First-principles data

Compound & Symmetry & Method & Result \\
\hline
PdNiLa2P2 & P-6m2, no. 187 & r2SCAN meta-GGA & energy above the convex hull 26 meV/atom; cohesive energy 5.23 eV atom⁻¹; DOS at EF 0.27 per eV per atom; bare Sommerfeld coefficient 3.84 mJ/(mol K²); volumetric mass density 6.91 g/cm3 \\
tetragonal Nb5Ge3 & - & r2SCAN meta-GGA & 50 K vibrational entropy 14.4 J/(mol K); 100 K vibrational entropy 68.0 J/(mol K); 200 K vibrational entropy 169.6 J/(mol K); 298 K vibrational entropy 240.8 J/(mol K); 600 K vibrational entropy 375.2 J/(mol K); 1000 K vibrational entropy 476.0 J/(mol K) \\
Pr4Mg7Ge6 & C2/m & r2SCAN meta-GGA & energy above the convex hull 0.0 meV/atom; DOS at EF 0.42 per eV per atom; bare Sommerfeld coefficient 16.8 mJ/(mol K²); volumetric mass density 4.92 g/cm3 \\
IrRh2MnO8 & Cmmm, no. 65 & r2SCAN+U & energy above the convex hull 20 meV/atom; DOS at EF 0.33 per eV per atom; bare Sommerfeld coefficient 9.4 mJ/(mol K²); volumetric mass density 7.89 g/cm3; formation energy per atom including spin-orbit coupling -1.258 eV atom⁻¹ \\